Simulation summary

| compound | space group | theory | formation energy [eV per atom] |
|---|---|---|---|
| B<sub>5</sub>PRu<sub>4</sub> | P-6m2, hexagonal | DFT (r2SCAN) | -0.28 |
| Br<sub>2</sub>Cd<sub>5</sub>S<sub>4</sub> | P-4m2, tetragonal | HSE06+D3 | -0.79 |